First-principles data

[r2SCAN+rVV10] Li8InGa7Te16 (P-4, #81): magnetization M = 0.00 Bohr magnetons per atom
[GLLB-SC] Zn2Ge2P2SbAs (P1, #1): hole conductivity effective mass (directional harmonic mean) = 0.128 m0
[HSE] α-ZnP2O6 (1 1 0) (C2/c, #15), terminated by O over ZnO, from the bulk band edges: surface ionization potential = 9.18 eV
[r²SCAN] Ag2GeSe2Te (Cmc2_1, #36): D_calc = 5.747 g/cm3, mean nearest-neighbour distance = 2.490 Å, cell length a = 12.51 Å, cell parameter along the b axis = 7.474 Å, lattice parameter c = 7.093 Å, average Ge-site bond length (4 nearest neighbors) = 2.504 Å
[r²SCAN] Ba2SnO2Se2 (I4/mmm, #139): root mean square atomic displacement (Ba, ∥ c, 298 K) = 0.107 Å, rms vibrational amplitude of barium in a direction perpendicular to c at 298 K = 0.089 Å, root mean square atomic displacement (Sn, ∥ c, 298 K) = 0.075 Å, rms vibrational amplitude of tin in a direction perpendicular to c at 298 K = 0.078 Å, root mean square atomic displacement (O, ∥ c, 298 K) = 0.110 Å, rms vibrational amplitude of oxygen in a direction perpendicular to c at 298 K = 0.102 Å
[r2SCAN+rVV10] I41/amd Zr9S2(110) on Pnma MoO3(100): minimum atom–atom distance between film and substrate = 2.06 Å, interface dipole = -2.97 eV
[r2SCAN+U] FeCrV4O12 (C2, #5), temperature: 300 K: κph ∥ a = 3.2 W/m-K, κph ∥ b = 3.6 W/m-K, κph ∥ c = 5.0 W/m-K
[r2SCAN with HSE06 band edges] α-BaHf(PO4)2, point defect Ba_i, defect formation energy minimized over growth conditions (remark: further charges may be stable): energy of formation for net charge +2 with the electron chemical potential at the VBM = -5.58 eV